With r2SCAN, against HSE06's band edges, we obtain for an interstitial H atom (Hᵢ) in InBO₃ (indium(III) borate) [#163] a defect's donor level, below the conduction-band bottom of 0.63 eV, a defect's acceptor level, above the valence-band top of 3.93 eV, a defect's deepest level, from the nearer band edge of 0.63 eV and a formation energy of interstitial H⁺ at the valence-band top, from H2 gas of -1.63 eV.

With a hydrogen-like model (on r2SCAN's band mass), we obtain for an interstitial Ag atom (Agᵢ) in YSc₂N₃ [#164] (remark: a hydrogen-like estimate) a defect's donor level, below the conduction-band bottom of 0.00 eV and a defect's deepest level, from the nearer band edge of 0.00 eV.

Calculations on an interstitial O atom (Oᵢ) in ordered Sb₂Se₁.₅S₁.₅ [#26] with r2SCAN+rVV10, against HSE06's band edges yield a defect's donor level, below the conduction-band bottom of 1.22 eV.

Calculations on interstitial Li in Cu2ZnGeTe3S [Cm] with a hydrogen-like model (on r2SCAN+rVV10's band mass) (remark: a hydrogen-like estimate) yield a defect's donor level, below the conduction-band bottom of 0.02 eV and a defect's deepest level, from the nearer band edge of 0.02 eV.

Calculations on a Sn substitutional on Te (Sn_Te) in ordered Mg₀.₇₅Zn₀.₂₅Te [#215] with r2SCAN+rVV10, against HSE06's band edges yield a defect's donor level, below the conduction-band bottom of 1.96 eV, a defect's acceptor level, above the valence-band top of 1.77 eV and a defect's deepest level, from the nearer band edge of 1.05 eV.

Calculations on a N vacancy defect (Vac_N) in MgZrN₂ [#141] with a hydrogen-like model (on r2SCAN's band mass) (remark: a hydrogen-like estimate) yield a defect's donor level, below the conduction-band bottom of 0.00 eV.

With a hydrogen-like model (on r2SCAN+rVV10's band mass), we obtain for an interstitial Cu atom (Cuᵢ) in BiInTe₃ [#11] (remark: a hydrogen-like estimate) a defect's donor level, below the conduction-band bottom of 0.01 eV and a defect's deepest level, from the nearer band edge of 0.01 eV.

Calculations on Ru on V's site in V2O5 [Pnma] with r2SCAN+rVV10, against HSE06's band edges yield a defect's donor level, below the conduction-band bottom of 1.48 eV and a defect's deepest level, from the nearer band edge of 1.48 eV.